Calculated properties

hybrid DFT (HSE06) run on Ag2CdGeS4 [Pmn21] finished: volume of the conventional unit cell = 371.7 Å³, number of formula units Z = 2, volume per atom = 23.23 Å³